First-principles data

| crystal | space group | method | electronic DOS in a window of about ±0.2 eV centered on the Fermi energy [states/eV per atom] |
|---|---|---|---|
| rhombohedral Sn4PdCo2 | R-3m, no. 166 | DFT (LDA) | 0.561 |